First-principles data

compound & space group & system & method & result \\
\hline
Sr2CuO4 & I4/mmm & at 16 GPa & SCAN+rVV10 & average DOS within approximately ±0.2 eV of the Fermi level 0.191 states/eV per atom \\
In2GeS & I-42d, No. 122 & temperature: 900, bands: hse06, carriers: holes, doping: 19 & perturbation theory (r2SCAN) & electronic dielectric constant supplied to AMSET 12.2 \\
TlHBr2 & I4/mcm, No. 140 & - & r2SCAN+rVV10 shifted to the HSE06 gap & long-wavelength index of refraction 2.11; clamped-ion dielectric permittivity ε(∞) 4.45; 589 nm refractive index 2.20; Δn (long-wavelength limit) 0.145; birefringence value (Δn) at λ = 589 nm 0.156; V_d 18 \\
Rb2SeCl6 & Fm-3m & - & DFT-HSE06 & clamped-ion dielectric permittivity ε(∞) 3.46; optical index n 1.86; optical birefringence 0.000; below-bandgap Fresnel reflectance 0.090; α_el 26.3 Å³ per formula unit \\